DFT results

| Crystal | Space group | System | Functional | Formation energy [eV/atom] | lab value |
|---|---|---|---|---|---|
| ScMgGe | P63/mmc, #194 | - | r²SCAN | -0.5 | - |
| NaLu2PS2 | R-3m | - | r2SCAN+rVV10 | -2.0 | - |
| OsP2 | P21/m, #11 | non-spin-polarized | r²SCAN | -0.4 | OsP2 (Pnnm): formation enthalpy -33 kcal/mol (298 K) |
| Tl3MnO4 | P63 | - | r2SCAN+U | -1.1 | - |
| Tl3SbS3 | R3m, #160 | - | r2SCAN+rVV10 | -0.4 | - |
| BeGa2O4 | P21/m, #11 | non-spin-polarized | r2SCAN+U | -2.4 | - |
| Th2PN2 | C2/m, #12 | - | r²SCAN | -1.7 | - |
| LuYAu2 | Fm-3m, #225 | - | r²SCAN | -0.9 | - |
| ScNi4Hg | F-43m, #216 | - | r²SCAN | -0.3 | - |
| Hf5Zr4C | P-3m1, #164 | - | r²SCAN | -0.2 | - |
| GdMo2SiC | Cmcm, #63 | - | r²SCAN | -0.5 | - |
| Ni2PbSb | P-6m2, #187 | - | r²SCAN | -0.1 | - |